Computed values

Within r2SCAN meta-GGA, Zr18.8Si8.1Nb5.5O67.6 glass (remark: a learned potential made the glass) is found to have a static dielectric constant of 18.8.
Si28.8Na3.5Zr2.8O64.9 glass was studied in r2SCAN meta-GGA (remark: a learned potential made the glass), where its static dielectric constant equals 4.982.
Ba14.1Ti11.8Hf7.2Si4.9O62 glass was studied in r2SCAN meta-GGA (remark: a learned potential made the glass), where its static dielectric constant equals 13.9.
Al37.6Y2.4O60 glass was studied in r2SCAN meta-GGA (remark: a learned potential made the glass), where its static dielectric constant equals 9.571.
Si19.9Al18.4O50.6N11.1 glass was studied in r2SCAN meta-GGA (remark: a learned potential made the glass), where its static dielectric constant equals 6.820.
Sn19.8In9.4Al6.8O64 glass was studied in r2SCAN meta-GGA (remark: a learned potential made the glass), where its static dielectric constant equals 14.397.
Within r2SCAN meta-GGA, Hf20.7Al10.2Zr4.2O65 glass (remark: a learned potential made the glass) is found to have a static dielectric constant of 16.213.
Zn28.3In17.4O54.3 glass was studied in r2SCAN meta-GGA (remark: a learned potential made the glass), where its static dielectric constant equals 12.600.
Within r2SCAN meta-GGA, B26Al14O60 glass (remark: a learned potential made the glass) is found to have a static dielectric constant of 4.61.
Si25.2B9.8O65 glass was studied in r2SCAN meta-GGA (remark: a learned potential made the glass), where its static dielectric constant equals 3.754.
Within r2SCAN meta-GGA, Zr17.3Ge16O66.7 glass (remark: a learned potential made the glass) is found to have a static dielectric constant of 13.243.
GeTeS glass (atomic ratio Ge:Te:S = 34:45:21) was studied in r2SCAN meta-GGA (remark: a learned potential made the glass), where its static dielectric constant equals 20.624.
Within r2SCAN meta-GGA, Ga19.2Zn15.9Ge6.7O58.2 glass (remark: a learned potential made the glass) is found to have a static dielectric constant of 11.913.
Within r2SCAN meta-GGA, GeTeSe glass (atomic ratio Ge:Te:Se = 29:61:10) (remark: a learned potential made the glass) is found to have a static dielectric constant of 20.232.
Hf15.5Zr10.7La10.3Al3.2O34.9N25.3 glass was studied in r2SCAN meta-GGA (remark: a learned potential made the glass), where its static dielectric constant equals 23.781.